Calculated properties

MnNiRuSn (F-43m) was studied in r2SCAN, where its ⟨V_Bader⟩(Mn) equals 11.1 Å^3, its ⟨V_Bader⟩(Ni) equals 13.1 Å^3, its ⟨V_Bader⟩(Ru) equals 17.9 Å^3 and its ⟨V_Bader⟩(Sn) equals 16.1 Å^3.

Y2Ir2Zn15 (R-3m) was studied in r2SCAN, where its ⟨V_Bader⟩(Y) equals 16.1 Å^3, its ⟨V_Bader⟩(Ir) equals 20.7 Å^3 and its ⟨V_Bader⟩(Zn) equals 14.6 Å^3.

PdFeLa2O6 (C2/m) was studied in r2SCAN+U, where its ⟨V_Bader⟩(La) equals 17.9 Å^3, its ⟨V_Bader⟩(Fe) equals 7.2 Å^3, its ⟨V_Bader⟩(Pd) equals 12.0 Å^3 and its ⟨V_Bader⟩(O) equals 11.9 Å^3.

Ir6WV3 (P21/m) was studied in r2SCAN, where its ⟨V_Bader⟩(V) equals 8.9 Å^3, its ⟨V_Bader⟩(W) equals 13.0 Å^3 and its ⟨V_Bader⟩(Ir) equals 16.7 Å^3.

Al2FeMn (Cmmm) was studied in r2SCAN, where its ⟨V_Bader⟩(Mn) equals 15.2 Å^3, its ⟨V_Bader⟩(Fe) equals 16.2 Å^3 and its ⟨V_Bader⟩(Al) equals 11.1 Å^3.

Tl2H2Se (C2/m) was studied in r2SCAN+rVV10, where its ⟨V_Bader⟩(Tl) equals 38.7 Å^3, its ⟨V_Bader⟩(H) equals 10.5 Å^3 and its ⟨V_Bader⟩(Se) equals 31.4 Å^3.

Na2ZnPo2 (Ibam) was studied in r2SCAN+rVV10, where its ⟨V_Bader⟩(Na) equals 10.8 Å^3, its ⟨V_Bader⟩(Zn) equals 17.4 Å^3 and its ⟨V_Bader⟩(Po) equals 56.0 Å^3.

C5H6Br2S5 (P-1) was studied in r2SCAN+rVV10, where its ⟨V_Bader⟩(C) equals 10.3 Å^3, its ⟨V_Bader⟩(H) equals 6.4 Å^3, its ⟨V_Bader⟩(S) equals 23.0 Å^3 and its ⟨V_Bader⟩(Br) equals 36.3 Å^3.

Zn2AuPt (Pmm2) was studied in r2SCAN, where its ⟨V_Bader⟩(Pt) equals 19.3 Å^3, its ⟨V_Bader⟩(Au) equals 18.7 Å^3 and its ⟨V_Bader⟩(Zn) equals 10.7 Å^3.

AgNi3Y4 (Pmm2) was studied in r2SCAN, where its ⟨V_Bader⟩(Y) equals 17.1 Å^3, its ⟨V_Bader⟩(Ni) equals 24.2 Å^3 and its ⟨V_Bader⟩(Ag) equals 27.9 Å^3.

Within r2SCAN, IrRuP (F-43m) is found to have a ⟨V_Bader⟩(Ru) of 14.3 Å^3, a ⟨V_Bader⟩(Ir) of 17.0 Å^3 and a ⟨V_Bader⟩(P) of 10.9 Å^3.

Bi2SnIn6 (Amm2) was studied in r2SCAN+rVV10, where its ⟨V_Bader⟩(In) equals 27.2 Å^3, its ⟨V_Bader⟩(Sn) equals 29.4 Å^3 and its ⟨V_Bader⟩(Bi) equals 34.1 Å^3.

Within r2SCAN+rVV10, ZrSeS (P21/m) is found to have a ⟨V_Bader⟩(Zr) of 12.8 Å^3, a ⟨V_Bader⟩(Se) of 31.5 Å^3 and a ⟨V_Bader⟩(S) of 28.9 Å^3.

Within r2SCAN+U+rVV10, MnRb3Cl7 (P4/mbm) is found to have a ⟨V_Bader⟩(Rb) of 28.1 Å^3, a ⟨V_Bader⟩(Mn) of 8.2 Å^3 and a ⟨V_Bader⟩(Cl) of 31.1 Å^3.

fergusonite lutetium orthoniobate (C2/c) was studied in r2SCAN, where its ⟨V_Bader⟩(Lu) equals 11.3 Å^3, its ⟨V_Bader⟩(Nb) equals 9.5 Å^3 and its ⟨V_Bader⟩(O) equals 12.6 Å^3.

Within r2SCAN+U, La3MoO6 (R-3) is found to have a ⟨V_Bader⟩(La) of 19.5 Å^3, a ⟨V_Bader⟩(Mo) of 13.3 Å^3 and a ⟨V_Bader⟩(O) of 15.5 Å^3.